DFT results

compound	symmetry	functional	result
NbON	C2/m	r²SCAN	unit cell volume 324.7 Å³; number of formula units Z 8
CrI<sub>3</sub>Rb	C2/m, monoclinic	PET-OMat-S (machine-learned potential)	unit cell volume (Z = 4) 809.2 Å³
ordered Ga<sub>0.6</sub>Al<sub>0.4</sub>P	Cm, monoclinic	MACE-MPA-0+D3(BJ) (machine-learned potential)	unit cell volume 404.1 Å³; number of atoms in the cell 20
Nb6V	C2/m	GGA-PBEsol	unit cell volume 236.1 Å³; number of formula units Z 2
rutile O<sub>2</sub>Sn	P4<sub>2</sub>/mnm, tetragonal	PET-OMat-S (machine-learned potential)	unit cell volume 75.77 Å³; number of formula units Z 2
C<sub>18</sub>H<sub>22</sub>Cl<sub>4</sub>N<sub>6</sub>O<sub>4</sub>Pt	P-1, triclinic	r²SCAN+rVV10	unit cell volume 565.4 Å³; number of formula units Z 1
EuGa<sub>4</sub>Na	P-6m2, hexagonal	r²SCAN	unit cell volume (6 atoms) 124.6 Å³; volume per atom 20.76 Å³
YSc3Ga3N7	I4mm	MACE-MPA-0 (machine-learned potential)	unit cell volume 321.1 Å³; number of atoms in the cell 28
LaCuO	P4/nmm	SevenNet-0 (machine-learned potential)	unit cell volume (6 atoms) 121.4 Å³; volume per atom 20.23 Å³
Fe<sub>2</sub>Pt<sub>2</sub>Rh<sub>7</sub>	P-1, triclinic	r²SCAN	unit cell volume (11 atoms) 152.2 Å³
CdHg<sub>3</sub>Te<sub>5</sub>Zn	R3m, rhombohedral	r²SCAN	unit cell volume (hexagonal axes, 30 atoms) 1021 Å³
LiBiSe2	R-3m	PET-OMAD-S (machine-learned potential)	unit cell volume (hexagonal axes, 12 atoms) 280.1 Å³; volume per atom 23.34 Å³
SiTi	Fm-3m, cubic	GGA-PBE	unit cell volume (8 atoms) 132.0 Å³
YAgAl	P-62m	r²SCAN	unit cell volume 191.4 Å³; number of atoms in the cell 9
ScPt2Sn	P4/mmm	SCAN	unit cell volume (4 atoms) 69.40 Å³
F<sub>8</sub>Nb<sub>2</sub>O	P2/c, monoclinic	r²SCAN	unit cell volume (44 atoms) 700.0 Å³
KRb3Li4Te4	I4mm	GGA-PBEsol	unit cell volume 738.9 Å³; number of atoms in the cell 24; volume per atom 30.79 Å³
O<sub>4</sub>TiV	Cmmm, orthorhombic	GGA-PBE	unit cell volume 124.6 Å³; number of atoms in the cell 12
Mg3ZnS2Te2	Pmm2	GGA-PBEsol	unit cell volume 211.3 Å³; number of formula units Z 1
wurtzite CSi	-	PET-MAD-S 1.6 (machine-learned potential)	unit cell volume (4 atoms) 41.49 Å³
BaCuGe<sub>3</sub>	I4mm, tetragonal	HSE12s	unit cell volume 213.7 Å³; number of formula units Z 2
Fe<sub>3</sub>Ir<sub>2</sub>	P-3m1, trigonal	r²SCAN	unit cell volume 65.85 Å³; number of atoms in the cell 5
AuS<sub>2</sub>Sb	Pnma, orthorhombic	optB88-vdW	unit cell volume (16 atoms) 391.0 Å³
MoMn3As3	C2/m	r²SCAN+rVV10	unit cell volume 926.8 Å³; number of formula units Z 8